## BeCl4Fe2S (I41/amd, no. 141)
r2SCAN+U results
magnetic moment per formula unit: 0.00 μB